Calculated properties

compound, space group, method, result
Mn4NiPd3, P4/mmm, HISS, volume of the unit cell 121.1 Å³; number of formula units Z 1
TaTiW4, Cmmm, TM, volume of the unit cell 193.8 Å³; number of formula units Z 2
K2S2O5, P21/m, PBEsol, volume of the unit cell 318.9 Å³; number of atoms in the cell 18
Cu2PdPt, Fm-3m, PBEsol, volume of the unit cell 209.4 Å³; number of atoms in the cell 16